CsIF (No. 139); EV93; hole effective mass (harmonic mean over directions) 1.705 mₑ